crystal	symmetry	theory	unit cell volume (hexagonal axes, Z = 3) [Å³]
RaPtCl₆	R3̄m	BEEF-vdW	698.5